Computed values

Crystal & Symmetry & Theory & Result & experimental value \\
\hline
Zr$_{6}$FeSe$_{2}$ & Pnnm & r²SCAN & energy above the convex hull 10 meV atom⁻¹; atomisation energy per atom 5.60 eV/atom; total density of states (TDOS) at E$_{F}$ 0.69 per eV per atom; band value of the electronic specific heat coefficient 14.58 mJ/(mol K²); mass density 6.93 g/cm^3 & - \\
Ca2SnGe & P21/m & r²SCAN & energy above the convex hull 17 meV atom⁻¹; atomisation energy per atom 3.56 eV/atom; total density of states (TDOS) at E$_{F}$ 0.38 per eV per atom; band value of the electronic specific heat coefficient 3.60 mJ/(mol K²); mass density 4.10 g/cm^3; formation enthalpy with spin-orbit coupling -0.737 eV/atom & - \\
NiPdPtAu & P4mm & r²SCAN & energy above the convex hull 70 meV atom⁻¹; atomisation energy per atom 4.52 eV/atom; total density of states (TDOS) at E$_{F}$ 0.67 per eV per atom; band value of the electronic specific heat coefficient 6.32 mJ/(mol K²); mass density 15.77 g/cm^3; formation enthalpy with spin-orbit coupling -0.049 eV/atom & - \\
PdAsSe$_{3}$ & P2$_{1}$/m & r2SCAN+rVV10 & energy above the convex hull 70 meV atom⁻¹; atomisation energy per atom 3.31 eV/atom; total density of states (TDOS) at E$_{F}$ 0.75 per eV per atom; band value of the electronic specific heat coefficient 8.80 mJ/(mol K²); mass density 6.46 g/cm^3 & - \\
Sr$_{3}$Co$_{2}$O$_{7}$ & I4/mmm & r2SCAN+U & energy above the convex hull 45 meV atom⁻¹; total density of states (TDOS) at E$_{F}$ 0.08 per eV per atom; band value of the electronic specific heat coefficient 2.2 mJ/(mol K²); mass density 5.52 g/cm^3 & - \\
ZrFe & Pm-3m & r²SCAN & energy above the convex hull 119 meV atom⁻¹; atomisation energy per atom 5.21 eV/atom; total density of states (TDOS) at E$_{F}$ 0.45 per eV per atom; band value of the electronic specific heat coefficient 2.14 mJ/(mol K²); mass density 7.56 g/cm^3 & - \\
K$_{2}$HgNpO$_{6}$ & C2/m & r²SCAN & energy above the convex hull 115 meV atom⁻¹; atomisation energy per atom 4.23 eV/atom; total density of states (TDOS) at E$_{F}$ 0.22 per eV per atom; band value of the electronic specific heat coefficient 5.2 mJ/(mol K²); mass density 6.50 g/cm^3; formation enthalpy with spin-orbit coupling -1.921 eV/atom & - \\
V$_{4}$W$_{4}$Cr & I4/mmm & r²SCAN & energy above the convex hull 52 meV atom⁻¹; atomisation energy per atom 6.03 eV/atom; total density of states (TDOS) at E$_{F}$ 0.79 per eV per atom; band value of the electronic specific heat coefficient 16.83 mJ/(mol K²); mass density 12.9 g/cm^3; formation enthalpy with spin-orbit coupling -0.013 eV/atom & - \\
SrAg5In7 & Imm2 & r²SCAN & energy above the convex hull 10 meV atom⁻¹; atomisation energy per atom 2.73 eV/atom; total density of states (TDOS) at E$_{F}$ 0.29 per eV per atom; band value of the electronic specific heat coefficient 9.1 mJ/(mol K²); mass density 8.22 g/cm^3 & - \\
LaAu9Zn3 & C2/m & r²SCAN & energy above the convex hull 0.0 meV atom⁻¹; atomisation energy per atom 3.39 eV/atom; total density of states (TDOS) at E$_{F}$ 0.33 per eV per atom; band value of the electronic specific heat coefficient 10.0 mJ/(mol K²); mass density 14.83 g/cm^3; formation enthalpy with spin-orbit coupling -0.379 eV/atom & - \\
ZnPt3B & C2/m & r²SCAN & energy above the convex hull 36 meV atom⁻¹; atomisation energy per atom 5.33 eV/atom; total density of states (TDOS) at E$_{F}$ 0.29 per eV per atom; band value of the electronic specific heat coefficient 3.40 mJ/(mol K²); mass density 15.53 g/cm^3; formation enthalpy with spin-orbit coupling -0.357 eV/atom & - \\
ScAlGe$_{2}$ & P4/mmm & r²SCAN & energy above the convex hull 136 meV atom⁻¹; atomisation energy per atom 4.19 eV/atom; total density of states (TDOS) at E$_{F}$ 0.45 per eV per atom; band value of the electronic specific heat coefficient 4.28 mJ/(mol K²); mass density 5.14 g/cm^3 & - \\
Nb$_{3}$Ru & P4/mmm & r²SCAN & energy above the convex hull 0.0 meV atom⁻¹; atomisation energy per atom 6.65 eV/atom; total density of states (TDOS) at E$_{F}$ 0.47 per eV per atom; band value of the electronic specific heat coefficient 4.44 mJ/(mol K²); mass density 9.44 g/cm^3 & - \\
Ba$_{2}$Ni$_{2}$Ga$_{3}$ & C2/m & r²SCAN & energy above the convex hull 68 meV atom⁻¹; atomisation energy per atom 3.50 eV/atom; total density of states (TDOS) at E$_{F}$ 0.58 per eV per atom; band value of the electronic specific heat coefficient 9.52 mJ/(mol K²); mass density 6.56 g/cm^3 & - \\
ScMg$_{2}$Ag & I4/mmm & r²SCAN & energy above the convex hull 0.0 meV atom⁻¹; atomisation energy per atom 2.74 eV/atom; total density of states (TDOS) at E$_{F}$ 0.52 per eV per atom; band value of the electronic specific heat coefficient 4.96 mJ/(mol K²); mass density 4.05 g/cm^3 & - \\
La$_{7}$Mg & Fm$\bar{3}$m & r²SCAN & energy above the convex hull 16 meV atom⁻¹; atomisation energy per atom 3.68 eV/atom; total density of states (TDOS) at E$_{F}$ 1.00 per eV per atom; band value of the electronic specific heat coefficient 18.96 mJ/(mol K²); mass density 5.91 g/cm^3 & - \\
MgTiIn$_{2}$ & P4/mmm & r²SCAN & energy above the convex hull 0.0 meV atom⁻¹; atomisation energy per atom 3.01 eV/atom; total density of states (TDOS) at E$_{F}$ 0.22 per eV per atom; band value of the electronic specific heat coefficient 2.12 mJ/(mol K²); mass density 6.18 g/cm^3 & - \\
YTi$_{3}$Fe$_{8}$ & R3m & r²SCAN & energy above the convex hull 29 meV atom⁻¹; atomisation energy per atom 4.76 eV/atom; total density of states (TDOS) at E$_{F}$ 0.57 per eV per atom; band value of the electronic specific heat coefficient 16.1 mJ/(mol K²); mass density 6.64 g/cm^3 & - \\
SrYNi$_{2}$As$_{2}$ & P$\bar{3}$m1 & r²SCAN & energy above the convex hull 9 meV atom⁻¹; atomisation energy per atom 4.53 eV/atom; total density of states (TDOS) at E$_{F}$ 0.28 per eV per atom; band value of the electronic specific heat coefficient 3.96 mJ/(mol K²); mass density 6.21 g/cm^3 & - \\
Rh5Ir2Pt5 & C2/m & r²SCAN & energy above the convex hull 50 meV atom⁻¹; atomisation energy per atom 5.81 eV/atom; total density of states (TDOS) at E$_{F}$ 1.46 per eV per atom; band value of the electronic specific heat coefficient 41.3 mJ/(mol K²); mass density 17.97 g/cm^3; formation enthalpy with spin-orbit coupling 0.000 eV/atom & - \\
Hf$_{4}$MnCu & P4/mmm & r²SCAN & energy above the convex hull 52 meV atom⁻¹; atomisation energy per atom 5.50 eV/atom; total density of states (TDOS) at E$_{F}$ 0.68 per eV per atom; band value of the electronic specific heat coefficient 9.60 mJ/(mol K²); mass density 12.04 g/cm^3; formation enthalpy with spin-orbit coupling -0.078 eV/atom & - \\
NiIrSn$_{4}$ & P4/mmm & r²SCAN & energy above the convex hull 1 meV atom⁻¹; atomisation energy per atom 4.35 eV/atom; total density of states (TDOS) at E$_{F}$ 0.29 per eV per atom; band value of the electronic specific heat coefficient 4.08 mJ/(mol K²); mass density 9.69 g/cm^3; formation enthalpy with spin-orbit coupling -0.208 eV/atom & - \\
Ba2MgIn7 & P-4m2 & r²SCAN & energy above the convex hull 2 meV atom⁻¹; atomisation energy per atom 2.76 eV/atom; total density of states (TDOS) at E$_{F}$ 0.27 per eV per atom; band value of the electronic specific heat coefficient 6.3 mJ/(mol K²); mass density 6.15 g/cm^3 & - \\
Sr$_{2}$Cr$_{3}$As$_{2}$O$_{2}$ & I4/mmm & r²SCAN & energy above the convex hull 0.0 meV atom⁻¹; atomisation energy per atom 4.39 eV/atom; total density of states (TDOS) at E$_{F}$ 0.37 per eV per atom; band value of the electronic specific heat coefficient 7.83 mJ/(mol K²); mass density 5.57 g/cm^3 & - \\
cubic InN & - & r²SCAN & energy above the convex hull 13 meV atom⁻¹; atomisation energy per atom 3.68 eV/atom; total density of states (TDOS) at E$_{F}$ 0.002 per eV per atom; band value of the electronic specific heat coefficient 0.010 mJ/(mol K²); mass density 6.85 g/cm^3 & density 6.97 g/cm³ (cubic, X-ray); InN (P63mc): cohesive energy 3.86 eV per atom (heats of formation) \\
MgZn6Ga6 & P6/mmm & r²SCAN & energy above the convex hull 98 meV atom⁻¹; atomisation energy per atom 2.06 eV/atom; total density of states (TDOS) at E$_{F}$ 0.30 per eV per atom; band value of the electronic specific heat coefficient 9.1 mJ/(mol K²); mass density 6.44 g/cm^3 & - \\
CaAgIn & P-62m & r²SCAN & energy above the convex hull 19 meV atom⁻¹; atomisation energy per atom 2.89 eV/atom; total density of states (TDOS) at E$_{F}$ 0.53 per eV per atom; band value of the electronic specific heat coefficient 3.75 mJ/(mol K²); mass density 5.96 g/cm^3 & - \\
Ca$_{3}$Cu$_{4}$Ga$_{2}$ & C2/m & r²SCAN & energy above the convex hull 63 meV atom⁻¹; atomisation energy per atom 3.30 eV/atom; total density of states (TDOS) at E$_{F}$ 0.53 per eV per atom; band value of the electronic specific heat coefficient 11.16 mJ/(mol K²); mass density 4.82 g/cm^3 & - \\
Cs$_{2}$AgCrS$_{4}$ & Fddd & r2SCAN+rVV10 & energy above the convex hull 70 meV atom⁻¹; atomisation energy per atom 3.51 eV/atom; total density of states (TDOS) at E$_{F}$ 0.54 per eV per atom; band value of the electronic specific heat coefficient 10.16 mJ/(mol K²); mass density 3.92 g/cm^3 & - \\
Co$_{5}$Ge$_{7}$ & I4mm & r²SCAN & energy above the convex hull 34 meV atom⁻¹; atomisation energy per atom 4.29 eV/atom; total density of states (TDOS) at E$_{F}$ 0.30 per eV per atom; band value of the electronic specific heat coefficient 8.5 mJ/(mol K²); mass density 8.16 g/cm^3 & - \\
La$_{2}$Rh$_{3}$PtIn$_{2}$ & P3m1 & r²SCAN & energy above the convex hull 79 meV atom⁻¹; atomisation energy per atom 5.08 eV/atom; total density of states (TDOS) at E$_{F}$ 0.53 per eV per atom; band value of the electronic specific heat coefficient 10.00 mJ/(mol K²); mass density 9.90 g/cm^3; formation enthalpy with spin-orbit coupling -0.738 eV/atom & - \\
Ca$_{4}$Co$_{3}$In$_{16}$ & P4/mmm & r²SCAN & energy above the convex hull 52 meV atom⁻¹; atomisation energy per atom 2.91 eV/atom; total density of states (TDOS) at E$_{F}$ 0.41 per eV per atom; band value of the electronic specific heat coefficient 22.3 mJ/(mol K²); mass density 6.83 g/cm^3 & - \\